First-principles data

According to HSEsol, VSc$_{16}$Ca$_{7}$Se$_{32}$ [No. 12] (remark: the magnetic order is undecided) has a largest atomic moment of 2.59 μB and a magnetisation of 0.03 T.
At the r²SCAN level, NiMnP [No. 189] shows an elastic constant (C11) of 263 GPa, an elastic constant (C12) of 89.0 GPa, an elastic constant (C13) of 86.3 GPa, an elastic constant (C33) of 228 GPa and an elastic constant (C44) of 87.6 GPa.